## SnWO4(100) [Pnna]/Mg2SiO4(100) [Pnma] heterostructure
r²SCAN+rVV10 with HSE06 band edges results
band offset VBM(SnWO4) − VBM(Mg2SiO4): 1.45 eV
band offset CBM(SnWO4) − CBM(Mg2SiO4): -3.56 eV

## Fm-3m Be2C(111) on P-3m1 Ge2Sb2Te5(0001)
r²SCAN+rVV10 with HSE06 band edges results
band offset VBM(Be2C) − VBM(Ge2Sb2Te5): -0.12 eV
band offset CBM(Be2C) − CBM(Ge2Sb2Te5): 1.45 eV

## Pbcn CaB2O4(001) on Fm-3m CaSe(100), fit 2
r²SCAN+rVV10 with HSE06 band edges results
band offset VBM(CaB2O4) − VBM(CaSe): -2.49 eV
band offset CBM(CaB2O4) − CBM(CaSe): 1.89 eV

## Amm2 BaTiO3(010) on P21/m Bi2In4S9(001)
r²SCAN+rVV10 with HSE06 band edges results
band offset VBM(BaTiO3) − VBM(Bi2In4S9): -1.77 eV

## ZnTe(111)A [F-43m]/Bi2GeTe4(0001) [R-3m] heterostructure, lattice match 2
r²SCAN+rVV10 with HSE06 band edges results
band offset VBM(ZnTe) − VBM(Bi2GeTe4): 0.653 eV
band offset CBM(ZnTe) − CBM(Bi2GeTe4): 2.34 eV

## MgF2(101) [P42/mnm]/Ca2SnO4(010) [Pbam] heterostructure
r²SCAN+rVV10 with HSE06 band edges results
band offset VBM(MgF2) − VBM(Ca2SnO4): -3.39 eV
band offset CBM(MgF2) − CBM(Ca2SnO4): 1.76 eV

## ZrO2(110) [Pca21]/SrS(100) [Fm-3m] heterostructure
r²SCAN+rVV10 with HSE06 band edges results
band offset VBM(ZrO2) − VBM(SrS): -1.67 eV
band offset CBM(ZrO2) − CBM(SrS): 0.412 eV

## RbHgF3(110) [Pm-3m]/MgAl2C2(10-11) [P-3m1] heterostructure
r²SCAN+rVV10 with HSE06 band edges results
band offset VBM(RbHgF3) − VBM(MgAl2C2): -1.97 eV
band offset CBM(RbHgF3) − CBM(MgAl2C2): -2.27 eV

## K3P(0001) [P63/mmc]/Ge(100) [Fd-3m] heterostructure
r²SCAN+rVV10 with HSE06 band edges results
band offset VBM(K3P) − VBM(Ge): -0.804 eV
band offset CBM(K3P) − CBM(Ge): -0.602 eV

## BaTiO3(11-20) [R3m]/SnO2(100) [P42/mnm] heterostructure
r²SCAN+rVV10 with HSE06 band edges results
band offset VBM(BaTiO3) − VBM(SnO2): 0.456 eV
band offset CBM(BaTiO3) − CBM(SnO2): 1.27 eV

## F-43m ZnSe(100) on I-42d ZnSiAs2(100), fit 3
r²SCAN+rVV10 with dielectric-dependent hybrid r²SCAN band edges results
remark: not checked against measurements
band offset VBM(ZnSe) − VBM(ZnSiAs2): -0.72 eV
band offset CBM(ZnSe) − CBM(ZnSiAs2): 0.26 eV

## BaO2(001) [I4/mmm]/CaMoO4(001) [I41/a] heterostructure
r²SCAN+rVV10 with HSE06 band edges results
band offset VBM(BaO2) − VBM(CaMoO4): 2.53 eV
band offset CBM(BaO2) − CBM(CaMoO4): 1.57 eV

## In2Ge2O7(010) [C2/m]/MgTiO3(0001) [R-3] heterostructure
r²SCAN+rVV10 with HSE06 band edges results
band offset VBM(In2Ge2O7) − VBM(MgTiO3): 0.143 eV
band offset CBM(In2Ge2O7) − CBM(MgTiO3): -1.25 eV

## Fm-3m CeO2(111) on C2/m Gd3BiO3(20-1)
r²SCAN+rVV10 with HSE06 band edges results
remark: 4f levels left out
band offset VBM(CeO2) − VBM(Gd3BiO3): -3.30 eV
band offset CBM(CeO2) − CBM(Gd3BiO3): -0.44 eV

## InGaP2(001) [P-4m2] [zincblende (100)]/BaNb2O6(021) [C2221] heterostructure
r²SCAN+rVV10 with HSE06 band edges results
band offset VBM(InGaP2) − VBM(BaNb2O6): 3.86 eV
band offset CBM(InGaP2) − CBM(BaNb2O6): 1.30 eV

## Im-3 IrAs3(100) on Fd-3m ZnCr2O4(100)
r²SCAN+rVV10 with HSE06 band edges results
band offset VBM(IrAs3) − VBM(ZnCr2O4): 2.65 eV
band offset CBM(IrAs3) − CBM(ZnCr2O4): -0.88 eV

## Cu3TaS4(110) [P-43m]/Cu2CdSnTe4(101) [I-42m] heterostructure
r²SCAN+rVV10 with HSE06 band edges results
band offset VBM(Cu3TaS4) − VBM(Cu2CdSnTe4): -0.73 eV
band offset CBM(Cu3TaS4) − CBM(Cu2CdSnTe4): 1.61 eV

## NaBr(100) [Fm-3m]/CuI(110) [F-43m] heterostructure, lattice match 2
r²SCAN+rVV10 with HSE06 band edges results
band offset VBM(NaBr) − VBM(CuI): -2.08 eV
band offset CBM(NaBr) − CBM(CuI): 0.703 eV

## KI(100) [Fm-3m]/AgTaF6(001) [P42/mcm] heterostructure
r²SCAN+rVV10 with HSE06 band edges results
band offset VBM(KI) − VBM(AgTaF6): 1.94 eV
band offset CBM(KI) − CBM(AgTaF6): 1.45 eV

## Co3O4(110) [Fd-3m]/BiFeO3(11-20) [R3c] heterostructure
r²SCAN+rVV10 with HSE06 band edges results
band offset VBM(Co3O4) − VBM(BiFeO3): 0.380 eV
band offset CBM(Co3O4) − CBM(BiFeO3): 0.201 eV

## Ca3WO6(10-1) [P21/c]/CdTe(110) [F-43m] heterostructure
r²SCAN+rVV10 with HSE06 band edges results
band offset VBM(Ca3WO6) − VBM(CdTe): -2.61 eV
band offset CBM(Ca3WO6) − CBM(CdTe): 0.71 eV

## MgSiAs2(101) [I-42d]/Sr2In2O5(100) [Ima2] heterostructure
r²SCAN+rVV10 with HSE06 band edges results
band offset VBM(MgSiAs2) − VBM(Sr2In2O5): 0.31 eV
band offset CBM(MgSiAs2) − CBM(Sr2In2O5): -0.23 eV

## ZnTe(110) [F-43m]/AgGaS2(101) [I-42d] heterostructure
r²SCAN+rVV10 with HSE06 band edges results
band offset VBM(ZnTe) − VBM(AgGaS2): 0.64 eV
band offset CBM(ZnTe) − CBM(AgGaS2): 0.40 eV

## Nd2O2Se(01-11) [P-3m1]/BaTiO3(100) [Amm2] heterostructure
r²SCAN+rVV10 with HSE06 band edges results
remark: 4f levels left out
band offset VBM(Nd2O2Se) − VBM(BaTiO3): 1.83 eV
band offset CBM(Nd2O2Se) − CBM(BaTiO3): 1.30 eV